Ga₃Ta₅ (I4/mcm, #140) | DFT-r2SCAN | orientation-averaged linear CTE (100 K) 5.3 ppm/°C | orientation-averaged linear CTE (200 K) 6.9 ppm/°C | orientation-averaged linear CTE (300 K) 7.4 ppm/°C | orientation-averaged linear CTE (400 K) 7.6 ppm/°C | orientation-averaged linear CTE (500 K) 7.7 ppm/°C | orientation-averaged linear CTE (700 K) 7.8 ppm/°C